- Ba$_{2}$TiOF$_{6}$ (C2/m, No. 12): G0W0@r2SCAN electrons' onset of fast impact ionisation by G0W0 13.24 eV, holes' onset of fast impact ionisation by G0W0 15.6 eV, lifetime of electrons 15 eV above the conduction bottom by G0W0 4.20 fs, calculated band gap by G0W0, as the ionisation rates use it 7.75 eV
- Zn$_{2}$AlPN$_{4}$ (Pmn2$_{1}$, No. 31): G0W0@r2SCAN electrons' onset of fast impact ionisation by G0W0 10.3 eV, calculated band gap by G0W0, as the ionisation rates use it 4.58 eV, holes' onset of fast impact ionisation by G0W0 8.8 eV, lifetime of electrons 15 eV above the conduction bottom by G0W0 1.47 fs